| Compound | Symmetry | Functional | Lead of the best altermagnetic order over the best other [meV per magnetic atom] |
|---|---|---|---|
| Al₄Co₂Mn₂B | P4/mmm, no. 123 | r2SCAN meta-GGA | -116.2 |
| AlV2O4 | Imma | r2SCAN+U | -14.4 |